Simulation summary

| Crystal | Space group | Method | Remark | Result |
|---|---|---|---|---|
| Al2AsSb | R3m | PET-OMat-S (machine-learned potential) | - | volume of the unit cell (hexagonal axes) 321.7 Å³; number of atoms in the cell 12; volume per atom 26.81 Å³ |
| Sc2TiRh3 | P4/mmm | r2SCAN meta-GGA | - | volume of the unit cell (6 atoms) 96.37 Å³; volume per atom 16.06 Å³ |
| rhombohedral La2FeAlO6 | No. 148 | DFT (PBEsol) | doubtful: the run may have ended in a false, metastable or unconverged electronic or spin state | volume of the unit cell (hexagonal axes, 30 atoms) 323.9 Å³ |
| orthorhombic ordered Hf1.5Ti0.5NiPdGe2 | No. 35 | r2SCAN meta-GGA | - | volume of the unit cell 415.0 Å³; number of atoms in the cell 24; volume per atom 17.29 Å³ |
| AuPd2CuSn2 | P-3m1 | PET-MAD-S 1.6 (machine-learned potential) | - | volume of the unit cell (6 atoms) 103.2 Å³ |
| trigonal Hg5ZnSe2Te4 | No. 156 | DFT (PBEsol) | doubtful: two programs disagree under PBEsol | volume of the unit cell 377.6 Å³; number of atoms in the cell 12 |
| monoclinic AlAsTe3 | No. 11 | vdW-DF3-opt2 | - | volume of the unit cell (Z = 2) 314.9 Å³; volume per atom 31.49 Å³ |
| orthorhombic ZrSi2O6 | No. 21 | r2SCAN meta-GGA | - | volume of the unit cell (Z = 2) 306.7 Å³; volume per atom 17.04 Å³ |
| orthorhombic Fe4Zn | No. 69 | r2SCAN meta-GGA | - | volume of the unit cell 241.6 Å³; number of formula units Z 4 |
| cubic ScIn3N4 | No. 221 | LAK | - | volume of the unit cell 101.6 Å³; number of formula units Z 1; volume per atom 12.70 Å³ |
| rhombohedral BaCu2Al | No. 166 | AM05 | - | volume of the unit cell (hexagonal axes) 269.1 Å³; number of atoms in the cell 12; volume per atom 22.42 Å³ |
| trigonal Mg2Y3Zn | No. 164 | DFT (PBEsol) | - | volume of the unit cell 148.8 Å³; number of formula units Z 1 |